Simulation summary

Within PBEsol, TiSi$_3$O$_8$ (No. 10) is found to have a lowest optical phonon at the zone centre (negative if imaginary) of 87.31 cm⁻¹, a mean lattice thermal conductivity at 300 K of 28.31 W/(m K) and a mean lattice thermal conductivity at 300 K with a single isotope of each element of 28.59 W/(m K).
Within PBEsol, Sr4Ir4TlCdSi2 (I4mm) is found to have a lowest optical phonon at the zone centre (negative if imaginary) of 47.39 cm⁻¹.
SrO (strontia) (No. 136) was studied in r2SCAN, where its lowest optical phonon at the zone centre (negative if imaginary) equals 46.33 cm⁻¹.
intermetallic RuCoNiAl$_3$ (No. 99) ((110) plane strained biaxially by +1%) was studied in MACE-MPA-0 (machine-learned potential), where its lowest optical phonon at the zone centre (negative if imaginary) equals 115.7 cm⁻¹.
Within rigid-ion Morse (force field), the calcium magnesium oxide Ca$_2$MgO$_3$ (No. 164) is found to have a lowest optical phonon at the zone centre (negative if imaginary) of 158.8 cm⁻¹.
the scandium aluminum nitride ScAlN$_2$ (No. 160) (+1% uniaxial deformation along [0001]) was studied in PBEsol, where its lowest optical phonon at the zone centre (negative if imaginary) equals 159.6 cm⁻¹, its mean lattice thermal conductivity at 300 K equals 75.21 W/(m K), its lattice thermal conductivity across the c axis at 300 K equals 89.07 W/(m K), its lattice thermal conductivity along the c axis at 300 K equals 47.49 W/(m K) and its mean lattice thermal conductivity at 300 K with a single isotope of each element equals 75.26 W/(m K).
the nickel zinc nitride Ni$_6$Zn$_2$N (No. 123) was studied in PBEsol, where its lowest optical phonon at the zone centre (negative if imaginary) equals 130.2 cm⁻¹, its resistivity from phonons at 300 K (in the basal plane) equals 42.78 μΩ cm, its resistivity from phonons at 300 K (along c) equals 117.3 μΩ cm, its electron-phonon coupling constant λ equals 0.514 and its electrons' mean free path at 300 K equals 4.411 nm.
Within PBEsol, InAgC$_4$N$_4$ (No. 215) is found to have a lowest optical phonon at the zone centre (negative if imaginary) of 41.12 cm⁻¹, a mean electronic relative permittivity of 2.337, a long-wavelength refractive index (mean over directions) of 1.529 and a birefringence (extraordinary less ordinary index) of 0.000.
Within HISS, intermetallic TaCoRh$_2$ (No. 123) is found to have a lowest optical phonon at the zone centre (negative if imaginary) of 137.1 cm⁻¹.
Within HSE06, AlBNP (Pmm2) (-3% biaxial strain in the (010) plane) is found to have a lowest optical phonon at the zone centre (negative if imaginary) of 287.3 cm⁻¹.
In$_5$As$_4$Sb (No. 44) was studied in PET-OMAD-S (machine-learned potential), where its lowest optical phonon at the zone centre (negative if imaginary) equals 38.71 cm⁻¹.
SiO$_2$ (silicon dioxide) (No. 72) (ε$_{biax}$ = -3.6% in the (010) plane, all other strains zero) was studied in r2SCAN, where its lowest optical phonon at the zone centre (negative if imaginary) equals -88.50 cm⁻¹, its mean electronic relative permittivity equals 2.433 and its long-wavelength refractive index (mean over directions) equals 1.560. Measurements on unstrained SiO2 (amorphous) find an electronic permittivity of 2.13 (293 K, square of refractive index). Measurements on unstrained SiO2 (quartz, P3121) find a refractive index of 1.544 (optical frequencies).
the strontium gold silicide SrAuSi (No. 187) was studied in HSE06, where its lowest optical phonon at the zone centre (negative if imaginary) equals 99.24 cm⁻¹.
V4CrMo3 (Fmmm) was studied in HISS, where its lowest optical phonon at the zone centre (negative if imaginary) equals 177.2 cm⁻¹.
the tantalum ruthenium silicide TaRuSi (No. 63) was studied in PBEsol, where its lowest optical phonon at the zone centre (negative if imaginary) equals 80.65 cm⁻¹.
Within PET-MAD-S 1.6 (machine-learned potential), intermetallic BaMg$_2$ZnGa (No. 107) is found to have a lowest optical phonon at the zone centre (negative if imaginary) of 79.12 cm⁻¹.
Within HSE06, Ta2GaC (R3m) is found to have a lowest optical phonon at the zone centre (negative if imaginary) of 109.3 cm⁻¹.
Within r2SCAN, CdAg$_2$SiSeTe$_3$ (No. 8) ((100) plane strained biaxially by -2.4%) is found to have a lowest optical phonon at the zone centre (negative if imaginary) of 22.46 cm⁻¹.
Within MACE-MPA-0 (machine-learned potential), intermetallic Nb$_3$Ru (No. 225) is found to have a lowest optical phonon at the zone centre (negative if imaginary) of 186.6 cm⁻¹.
Ca$_4$As$_2$BrI (No. 166) (applied [11$\bar{2}$0]–[1$\bar{1}$00] shear of +1.5%) was studied in PBEsol, where its lowest optical phonon at the zone centre (negative if imaginary) equals 43.14 cm⁻¹, its mean electronic relative permittivity equals 6.411 and its long-wavelength refractive index (mean over directions) equals 2.532.
Within optB88-vdW, the titanium copper germanide Ti$_2$CuGe (No. 123) (ε$_{biax}$ = +1% in the (001) plane, all other strains zero) (remark: doubtful: differences from other cells or methods may come from unequal k-meshes, smearings or other settings) is found to have a lowest optical phonon at the zone centre (negative if imaginary) of 97.05 cm⁻¹.
B2 RuTi (applied [001]–[110] shear of +6.75%) was studied in r2SCAN, where its lowest optical phonon at the zone centre (negative if imaginary) equals 211.2 cm⁻¹.
the calcium tin antimonide CaSn$_2$Sb (No. 123) was studied in PET-OMat-S (machine-learned potential), where its lowest optical phonon at the zone centre (negative if imaginary) equals 40.44 cm⁻¹.
Within MACE-MPA-0 (machine-learned potential), intermetallic Ti$_2$Pd$_2$LiAg (No. 38) is found to have a lowest optical phonon at the zone centre (negative if imaginary) of 28.94 cm⁻¹.
Within PBEsol, intermetallic ScAu$_5$ (No. 216) is found to have a lowest optical phonon at the zone centre (negative if imaginary) of -40.21 cm⁻¹.
Within HSE12s, LaNiRuGe2 (I-4m2) is found to have a lowest optical phonon at the zone centre (negative if imaginary) of 126.2 cm⁻¹.
Within HSE06+D3, YHBrI (No. 186) (external pressure of 1 GPa) is found to have a lowest optical phonon at the zone centre (negative if imaginary) of 16.70 cm⁻¹.
Within LDA, the calcium tin selenide CaSnSe$_2$ (No. 166) is found to have a lowest optical phonon at the zone centre (negative if imaginary) of 78.02 cm⁻¹.
Within PBEsol, Sc$_2$SSe$_2$ (No. 12) is found to have a lowest optical phonon at the zone centre (negative if imaginary) of 98.77 cm⁻¹.
intermetallic CdZnSn (No. 186) was studied in PET-MAD-S 1.6 (machine-learned potential), where its lowest optical phonon at the zone centre (negative if imaginary) equals 37.99 cm⁻¹.
intermetallic Mg$_2$NiCd (No. 225) was studied in PBEsol, where its lowest optical phonon at the zone centre (negative if imaginary) equals 87.29 cm⁻¹.
Ti$_2$N (dititanium nitride) (No. 164) (applied [11$\bar{2}$0]–[1$\bar{1}$00] shear of +2.4%) was studied in LDA, where its lowest optical phonon at the zone centre (negative if imaginary) equals 194.5 cm⁻¹.